Calculated properties

We ran r2SCAN on Ca3Ga2Ge3O12 in Ia-3d and found that its band center of the strongest IR absorption is 345 cm^-1, its intensity of the strongest infrared line is 2628 km/mol, its sum of infrared (IR) band intensities is 12845 km/mol and its highest polar LO phonon frequency is 800 cm^-1. When NaZnPO4 in P21/c is calculated with r2SCAN, the band center of the strongest IR absorption is 1043 cm^-1, the intensity of the strongest infrared line is 874 km/mol, the sum of infrared (IR) band intensities is 3566 km/mol and the highest polar LO phonon frequency is 1161 cm^-1. When AlCl3 in C2/m is calculated with r2SCAN+rVV10 and r2SCAN, the band center of the strongest IR absorption is 321 cm^-1, the intensity of the strongest infrared line is 426 km/mol, the sum of infrared (IR) band intensities is 1192 km/mol and the highest polar LO phonon frequency is 496 cm^-1. When InGaS3 in P6_1 is calculated with r2SCAN, the band center of the strongest IR absorption is 341 cm^-1, the intensity of the strongest infrared line is 354 km/mol, the sum of infrared (IR) band intensities is 1657 km/mol and the highest polar LO phonon frequency is 392 cm^-1. When CrGeMoO6 in P42nm is calculated with r2SCAN+U and HSE06, the band center of the strongest IR absorption is 449 cm^-1, the intensity of the strongest infrared line is 3209 km/mol, the sum of infrared (IR) band intensities is 11497 km/mol and the highest polar LO phonon frequency is 807 cm^-1. When CaCuF6 in P-1 is calculated with r2SCAN and HSE06, the band center of the strongest IR absorption is 451 cm^-1, the intensity of the strongest infrared line is 442 km/mol, the sum of infrared (IR) band intensities is 1813 km/mol and the highest polar LO phonon frequency is 695 cm^-1. We ran r2SCAN on CaHfN2 in R-3m and found that its band center of the strongest IR absorption is 251 cm^-1, its intensity of the strongest infrared line is 4426 km/mol, its sum of infrared (IR) band intensities is 7686 km/mol and its highest polar LO phonon frequency is 612 cm^-1. When LaMoO4Br in Pc is calculated with r2SCAN, the band center of the strongest IR absorption is 716 cm^-1, the intensity of the strongest infrared line is 1640 km/mol, the sum of infrared (IR) band intensities is 6175 km/mol and the highest polar LO phonon frequency is 988 cm^-1. When 6H-cesium cadmium chloride is calculated with r2SCAN+rVV10 and r2SCAN, the band center of the strongest IR absorption is 242 cm^-1, the intensity of the strongest infrared line is 224 km/mol, the sum of infrared (IR) band intensities is 678 km/mol and the highest polar LO phonon frequency is 294 cm^-1. When Eu7Cl2F12 in P-6 is calculated with r2SCAN and HSE06, the band center of the strongest IR absorption is 220 cm^-1, the intensity of the strongest infrared line is 1060 km/mol, the sum of infrared (IR) band intensities is 4393 km/mol and the highest polar LO phonon frequency is 383 cm^-1. We ran r2SCAN on BaTiTeO6 in P312 and found that its band center of the strongest IR absorption is 424 cm^-1, its intensity of the strongest infrared line is 2006 km/mol, its sum of infrared (IR) band intensities is 7745 km/mol and its highest polar LO phonon frequency is 723 cm^-1. When nickel orthosilicate (Ni2SiO4) in Fd-3m is calculated with PBEsol+U, the band center of the strongest IR absorption is 786 cm^-1, the intensity of the strongest infrared line is 3189 km/mol, the sum of infrared (IR) band intensities is 4917 km/mol and the highest polar LO phonon frequency is 920 cm^-1. We ran r2SCAN on SrCa5S6 in C2/m and found that its band center of the strongest IR absorption is 212 cm^-1, its intensity of the strongest infrared line is 1309 km/mol, its sum of infrared (IR) band intensities is 5155 km/mol and its highest polar LO phonon frequency is 341 cm^-1. When BaAl2Sb2O7 in R32 is calculated with r2SCAN, the band center of the strongest IR absorption is 724 cm^-1, the intensity of the strongest infrared line is 2625 km/mol, the sum of infrared (IR) band intensities is 7226 km/mol and the highest polar LO phonon frequency is 1019 cm^-1. We ran r2SCAN+U and HSE06 on calcium chromate(V) (Ca3Cr2O8) in C2 and found that its band center of the strongest IR absorption is 879 cm^-1, its intensity of the strongest infrared line is 1765 km/mol, its sum of infrared (IR) band intensities is 10313 km/mol and its highest polar LO phonon frequency is 983 cm^-1. We ran r2SCAN+U and HSE06 on AgNiCrF6 in P-31c and found that its band center of the strongest IR absorption is 505 cm^-1, its intensity of the strongest infrared line is 744 km/mol, its sum of infrared (IR) band intensities is 2085 km/mol and its highest polar LO phonon frequency is 592 cm^-1. We ran r2SCAN on MgSnN2 in Pna21 and found that its band center of the strongest IR absorption is 554 cm^-1, its intensity of the strongest infrared line is 701 km/mol, its sum of infrared (IR) band intensities is 3547 km/mol and its highest polar LO phonon frequency is 720 cm^-1. We ran r2SCAN+rVV10 and r2SCAN on Mo3Te2Se4 in P3m1 and found that its band center of the strongest IR absorption is 242 cm^-1, its intensity of the strongest infrared line is 292 km/mol, its sum of infrared (IR) band intensities is 475 km/mol and its highest polar LO phonon frequency is 347 cm^-1. When ZnGa2Se2S2 in P1 is calculated with r2SCAN, the band center of the strongest IR absorption is 313 cm^-1, the intensity of the strongest infrared line is 339 km/mol, the sum of infrared (IR) band intensities is 1838 km/mol and the highest polar LO phonon frequency is 378 cm^-1. When AgZn2GaSe4 in I-42m is calculated with r2SCAN, the band center of the strongest IR absorption is 204 cm^-1, the intensity of the strongest infrared line is 515 km/mol, the sum of infrared (IR) band intensities is 1370 km/mol and the highest polar LO phonon frequency is 268 cm^-1. We ran r2SCAN on CdZnO2 in Pna2_1 and found that its band center of the strongest IR absorption is 361 cm^-1, its intensity of the strongest infrared line is 648 km/mol, its sum of infrared (IR) band intensities is 2192 km/mol and its highest polar LO phonon frequency is 538 cm^-1. When Ba2Fe(BO3)2 in P-1 is calculated with r2SCAN+U and HSE06, the band center of the strongest IR absorption is 1186 cm^-1, the intensity of the strongest infrared line is 2722 km/mol, the sum of infrared (IR) band intensities is 8369 km/mol and the highest polar LO phonon frequency is 1348 cm^-1. We ran r2SCAN+rVV10 and r2SCAN on Rb2SiS3 in C2/m and found that its band center of the strongest IR absorption is 491 cm^-1, its intensity of the strongest infrared line is 581 km/mol, its sum of infrared (IR) band intensities is 1578 km/mol and its highest polar LO phonon frequency is 626 cm^-1. We ran r2SCAN+rVV10 and HSE06 on K4Re2OCl10 in I4/mmm and found that its band center of the strongest IR absorption is 303 cm^-1, its intensity of the strongest infrared line is 633 km/mol, its sum of infrared (IR) band intensities is 1857 km/mol and its highest polar LO phonon frequency is 874 cm^-1. We ran r2SCAN on Li4(OH)3Cl in P2_1/m and found that its band center of the strongest IR absorption is 448 cm^-1, its intensity of the strongest infrared line is 763 km/mol, its sum of infrared (IR) band intensities is 3695 km/mol and its highest polar LO phonon frequency is 3799 cm^-1. We ran r2SCAN+rVV10 and r2SCAN on Cs2LiNbS4 in P-1 and found that its band center of the strongest IR absorption is 360 cm^-1, its intensity of the strongest infrared line is 570 km/mol, its sum of infrared (IR) band intensities is 2161 km/mol and its highest polar LO phonon frequency is 486 cm^-1. When BaCaFeN2 in C2/m is calculated with r2SCAN and HSE06, the band center of the strongest IR absorption is 584 cm^-1, the intensity of the strongest infrared line is 1512 km/mol, the sum of infrared (IR) band intensities is 3408 km/mol and the highest polar LO phonon frequency is 683 cm^-1. We ran r2SCAN and HSE06 on potassium hexafluororhodate(IV) (K2RhF6) in P-3m1 and found that its band center of the strongest IR absorption is 583 cm^-1, its intensity of the strongest infrared line is 836 km/mol, its sum of infrared (IR) band intensities is 1628 km/mol and its highest polar LO phonon frequency is 642 cm^-1. We ran r2SCAN on Cs3PdH5 in P4/mbm and found that its band center of the strongest IR absorption is 1489 cm^-1, its intensity of the strongest infrared line is 2767 km/mol, its sum of infrared (IR) band intensities is 9386 km/mol and its highest polar LO phonon frequency is 1559 cm^-1. We ran r2SCAN+rVV10 and r2SCAN on MgZn2Te3 in Cc and found that its band center of the strongest IR absorption is 258 cm^-1, its intensity of the strongest infrared line is 184 km/mol, its sum of infrared (IR) band intensities is 1084 km/mol and its highest polar LO phonon frequency is 276 cm^-1. We ran r2SCAN+rVV10 and r2SCAN on chalcopyrite Ga2SbAs and found that its band center of the strongest IR absorption is 258 cm^-1, its intensity of the strongest infrared line is 253 km/mol, its sum of infrared (IR) band intensities is 587 km/mol and its highest polar LO phonon frequency is 270 cm^-1. We ran r2SCAN+U and HSE06 on MgCoF5 in C2/c and found that its band center of the strongest IR absorption is 591 cm^-1, its intensity of the strongest infrared line is 617 km/mol, its sum of infrared (IR) band intensities is 2399 km/mol and its highest polar LO phonon frequency is 736 cm^-1.